First-principles data

InGa2P3 (Cmc21), under biaxial strain of -1.2% in the (100) plane by DFT (r2SCAN) (remark: without LO-TO splitting) => ω_max(Γ) 395 cm^-1
YMnNi4 (Cmmm) by DFT (r2SCAN) => net magnetization 0.81 Bohr magnetons per atom